{"compound": "Zn2MnTe3", "space_group": "P3m1", "method": "r²SCAN+rVV10", "average partial charge on zinc by Bader partitioning [e]": 0.60, "average partial charge on manganese by Bader partitioning [e]": 0.96, "average partial charge on tellurium by Bader partitioning [e]": -0.72}
{"compound": "GaSe2", "space_group": "P-1", "method": "r²SCAN+rVV10", "average partial charge on gallium by Bader partitioning [e]": 1.06, "average partial charge on selenium by Bader partitioning [e]": -0.53}
{"compound": "Cs2BiCu3F12", "space_group": "R-3m", "method": "r²SCAN+U", "average partial charge on cesium by Bader partitioning [e]": 0.95, "average partial charge on bismuth by Bader partitioning [e]": 2.50, "average partial charge on copper by Bader partitioning [e]": 1.47, "average partial charge on fluorine by Bader partitioning [e]": -0.73}
{"compound": "BaAu(HF2)F4", "space_group": "P-1", "method": "DFT (r2SCAN)", "average partial charge on barium by Bader partitioning [e]": 1.78, "average partial charge on gold by Bader partitioning [e]": 1.53, "average partial charge on hydrogen by Bader partitioning [e]": 0.74, "average partial charge on fluorine by Bader partitioning [e]": -0.67}
{"compound": "Sn2Te5", "space_group": "C2/m", "method": "r²SCAN+rVV10", "average partial charge on tin by Bader partitioning [e]": 0.60, "average partial charge on tellurium by Bader partitioning [e]": -0.24}
{"compound": "CaAg2Ga3", "space_group": "P6/mmm", "method": "DFT (r2SCAN)", "average partial charge on calcium by Bader partitioning [e]": 1.41, "average partial charge on silver by Bader partitioning [e]": -0.48, "average partial charge on gallium by Bader partitioning [e]": -0.15}
{"compound": "SnGeS3", "space_group": "P21/c", "method": "r²SCAN+rVV10", "average partial charge on tin by Bader partitioning [e]": 1.12, "average partial charge on germanium by Bader partitioning [e]": 1.42, "average partial charge on sulfur by Bader partitioning [e]": -0.85}
{"compound": "LiPd6Pt", "space_group": "Fm-3m", "method": "DFT (r2SCAN)", "average partial charge on lithium by Bader partitioning [e]": 0.87, "average partial charge on palladium by Bader partitioning [e]": -0.10, "average partial charge on platinum by Bader partitioning [e]": -0.26}
{"compound": "Ti2NbFe3", "space_group": "P4/mmm", "method": "DFT (r2SCAN)", "average partial charge on titanium by Bader partitioning [e]": 1.21, "average partial charge on niobium by Bader partitioning [e]": 0.77, "average partial charge on iron by Bader partitioning [e]": -1.07}
{"compound": "SrEuCmNbO6", "space_group": "P-1", "method": "DFT (r2SCAN)", "average partial charge on strontium by Bader partitioning [e]": 1.61, "average partial charge on europium by Bader partitioning [e]": 1.65, "average Bader charge of Cm [e]": 2.05, "average partial charge on niobium by Bader partitioning [e]": 2.82, "average partial charge on oxygen by Bader partitioning [e]": -1.36}
{"compound": "KNa2BaFeTi3Si4O18", "space_group": "P1", "method": "r²SCAN+U", "average partial charge on oxygen by Bader partitioning [e]": -1.48}
{"compound": "C15H12N4O4S", "space_group": "P-1", "method": "r²SCAN+rVV10", "average partial charge on carbon by Bader partitioning [e]": 0.31, "average partial charge on hydrogen by Bader partitioning [e]": 0.17, "average partial charge on oxygen by Bader partitioning [e]": -0.87, "average partial charge on nitrogen by Bader partitioning [e]": -0.92, "average partial charge on sulfur by Bader partitioning [e]": 0.44}
{"compound": "Pr2Hf2O5S2", "space_group": "I4/mmm", "method": "DFT (r2SCAN)", "average partial charge on praseodymium by Bader partitioning [e]": 2.09, "average partial charge on hafnium by Bader partitioning [e]": 2.68, "average partial charge on oxygen by Bader partitioning [e]": -1.38, "average partial charge on sulfur by Bader partitioning [e]": -1.33}
{"compound": "C6H8CdClO3P", "space_group": "C2/c", "method": "r²SCAN+rVV10", "average partial charge on cadmium by Bader partitioning [e]": 1.37, "average partial charge on hydrogen by Bader partitioning [e]": 0.13, "average partial charge on carbon by Bader partitioning [e]": -0.15, "average partial charge on phosphorus by Bader partitioning [e]": 3.45, "average partial charge on oxygen by Bader partitioning [e]": -1.42, "average partial charge on chlorine by Bader partitioning [e]": -0.67}
{"compound": "Sr6Bi2AsN", "space_group": "P21/c", "method": "r²SCAN+rVV10", "average partial charge on strontium by Bader partitioning [e]": 1.37, "average partial charge on bismuth by Bader partitioning [e]": -2.03, "average partial charge on arsenic by Bader partitioning [e]": -2.07, "average partial charge on nitrogen by Bader partitioning [e]": -2.07}
{"compound": "PbCdGeO5", "space_group": "C2/c", "method": "DFT (r2SCAN)", "average partial charge on lead by Bader partitioning [e]": 2.23, "average partial charge on cadmium by Bader partitioning [e]": 1.39, "average partial charge on germanium by Bader partitioning [e]": 2.44, "average partial charge on oxygen by Bader partitioning [e]": -1.21}
{"compound": "AgAu3Al", "space_group": "P21/c", "method": "DFT (r2SCAN)", "average partial charge on silver by Bader partitioning [e]": 0.17, "average partial charge on gold by Bader partitioning [e]": -0.71, "average partial charge on aluminum by Bader partitioning [e]": 1.97}
{"compound": "LaEu2SnN", "space_group": "P4/mmm", "method": "r²SCAN+rVV10", "average partial charge on lanthanum by Bader partitioning [e]": 1.42, "average partial charge on europium by Bader partitioning [e]": 1.24, "average partial charge on tin by Bader partitioning [e]": -2.07, "average partial charge on nitrogen by Bader partitioning [e]": -1.84}
{"compound": "Rb8ThMo6O24", "space_group": "C2/c", "method": "DFT (r2SCAN)", "average partial charge on rubidium by Bader partitioning [e]": 0.89, "average partial charge on thorium by Bader partitioning [e]": 2.87, "average partial charge on molybdenum by Bader partitioning [e]": 2.67, "average partial charge on oxygen by Bader partitioning [e]": -1.08}
{"compound": "Tl5Ca3Cl12", "space_group": "P-62m", "method": "r²SCAN+rVV10", "average partial charge on thallium by Bader partitioning [e]": 0.81, "average partial charge on calcium by Bader partitioning [e]": 1.59, "average partial charge on chlorine by Bader partitioning [e]": -0.74}
{"compound": "Y3Ir4Ge13", "space_group": "Pm-3n", "method": "DFT (r2SCAN)", "average partial charge on yttrium by Bader partitioning [e]": 1.76, "average partial charge on iridium by Bader partitioning [e]": -1.20, "average partial charge on germanium by Bader partitioning [e]": -0.04}
{"compound": "ordered BaZn2Sn0.5Si1.5", "space_group": "P-4m2", "method": "DFT (r2SCAN)", "average partial charge on barium by Bader partitioning [e]": 1.22, "average partial charge on zinc by Bader partitioning [e]": 0.03, "average partial charge on tin by Bader partitioning [e]": -0.27, "average partial charge on silicon by Bader partitioning [e]": -0.76}
{"compound": "Zr3BiTe", "space_group": "P21/m", "method": "r²SCAN+rVV10", "average partial charge on zirconium by Bader partitioning [e]": 0.86, "average partial charge on bismuth by Bader partitioning [e]": -1.34, "average partial charge on tellurium by Bader partitioning [e]": -1.23}
{"compound": "Ni5AgGa4", "space_group": "P4/mmm", "method": "DFT (r2SCAN)", "average partial charge on nickel by Bader partitioning [e]": -0.27, "average partial charge on silver by Bader partitioning [e]": -0.09, "average partial charge on gallium by Bader partitioning [e]": 0.35}
{"compound": "KNaWO2F4", "space_group": "P4/nmm", "method": "DFT (r2SCAN)", "average partial charge on potassium by Bader partitioning [e]": 0.90, "average partial charge on sodium by Bader partitioning [e]": 0.91, "average partial charge on tungsten by Bader partitioning [e]": 3.25, "average partial charge on oxygen by Bader partitioning [e]": -1.09, "average partial charge on fluorine by Bader partitioning [e]": -0.72}
{"compound": "Y5Mg4Hf", "space_group": "P4/mmm", "method": "DFT (r2SCAN)", "average partial charge on yttrium by Bader partitioning [e]": 0.99, "average partial charge on magnesium by Bader partitioning [e]": -0.86, "average partial charge on hafnium by Bader partitioning [e]": -1.50}
{"compound": "Th2Ni2Te", "space_group": "C2/m", "method": "DFT (r2SCAN)", "average partial charge on thorium by Bader partitioning [e]": 1.63, "average partial charge on nickel by Bader partitioning [e]": -1.00, "average partial charge on tellurium by Bader partitioning [e]": -1.25}
{"compound": "Li3V2F8", "space_group": "P21/c", "method": "r²SCAN+U", "average partial charge on lithium by Bader partitioning [e]": 0.92, "average partial charge on vanadium by Bader partitioning [e]": 1.89, "average partial charge on fluorine by Bader partitioning [e]": -0.82}
{"compound": "Lu2Hf2O7", "space_group": "C2/m", "method": "DFT (r2SCAN)", "average partial charge on lutetium by Bader partitioning [e]": 2.23, "average partial charge on hafnium by Bader partitioning [e]": 2.63, "average partial charge on oxygen by Bader partitioning [e]": -1.39}
{"compound": "Tl2MnSb2Se6", "space_group": "C2/m", "method": "r²SCAN+rVV10", "average partial charge on thallium by Bader partitioning [e]": 0.55, "average partial charge on manganese by Bader partitioning [e]": 1.17, "average partial charge on antimony by Bader partitioning [e]": 1.06, "average partial charge on selenium by Bader partitioning [e]": -0.73}
{"compound": "CaSn3", "space_group": "P4mm", "method": "DFT (r2SCAN)", "average partial charge on calcium by Bader partitioning [e]": 1.34, "average partial charge on tin by Bader partitioning [e]": -0.45}
{"compound": "MnPt3Se8", "space_group": "R-3m", "method": "r²SCAN+rVV10", "average partial charge on manganese by Bader partitioning [e]": 1.15, "average partial charge on platinum by Bader partitioning [e]": 0.19, "average partial charge on selenium by Bader partitioning [e]": -0.22}